DFT results

potassium metaphosphate (Pnma) | diffusion Monte Carlo on cohesion (with LDA's fixed nodes) | DMC cohesive energy 5.02 eV atom⁻¹